First-principles data

compound	symmetry	theory	result
HfCrNi₆	Pmm2	PET-OMat-S (machine-learned potential)	volume of the conventional unit cell 95.18 Å³; number of atoms in the cell 8
cubic spinel ZnGa₂O₄	-	HSEsol	volume of the conventional unit cell 564.5 Å³; number of formula units Z 8
PtNi3Ge4	Pmc21	r2SCAN meta-GGA	volume of the conventional unit cell (Z = 2) 224.8 Å³; volume per atom 14.05 Å³
ScPdPt	P6₃/mmc	r2SCAN meta-GGA	volume of the conventional unit cell (6 atoms) 98.04 Å³
LiBSiO₄	I4̄	PET-OMAD-S (machine-learned potential)	volume of the conventional unit cell 132.8 Å³; number of atoms in the cell 14; volume per atom 9.485 Å³
MgCdZnTeSe₂	Pm	r2SCAN+rVV10	volume of the conventional unit cell (Z = 2) 331.3 Å³
AuAg2	Immm	GGA-PBEsol	volume of the conventional unit cell 100.4 Å³; number of formula units Z 2
Y₂Ni₂Zn	Immm	DFT-LDA	volume of the conventional unit cell 170.9 Å³; number of atoms in the cell 10; volume per atom 17.09 Å³
WOSCl	C2	r2SCAN meta-GGA	volume of the conventional unit cell 325.4 Å³; number of atoms in the cell 16
Li₂BeSiO₄	I4̄	GGA-PBEsol	volume of the conventional unit cell (Z = 2) 141.0 Å³
Ba₂Al₂Se₅	Pbca	r2SCAN meta-GGA	volume of the conventional unit cell 2106 Å³; number of formula units Z 8
Y₂RuNi	P4/mmm	HSE06 hybrid DFT	volume of the conventional unit cell 77.38 Å³; number of atoms in the cell 4; volume per atom 19.35 Å³
Ag8Hg3Sn4WSe16	P1	r2SCAN+rVV10	volume of the conventional unit cell (32 atoms) 871.7 Å³; volume per atom 27.24 Å³
AlB2-type HoB₂	-	SCAN	volume of the conventional unit cell 35.19 Å³; number of atoms in the cell 3; volume per atom 11.73 Å³
ordered Cd₀.₂₅Zn₀.₇₅Se	P4̄m2	Stillinger-Weber (force field)	volume of the conventional unit cell (8 atoms) 191.5 Å³; volume per atom 23.93 Å³
CrAl	Pm3̄m	r2SCAN-L	volume of the conventional unit cell (Z = 1) 28.26 Å³